DFT results

r2SCAN meta-GGA predicts that HfMnGe (I4/mmm) has a D(E_F) with spin-orbit interaction of 0.63 per eV per atom.